At the hybrid DFT (HSE06) level, AgCu3F9 [P21/m] shows a calculated band gap E_g of 0.00 eV.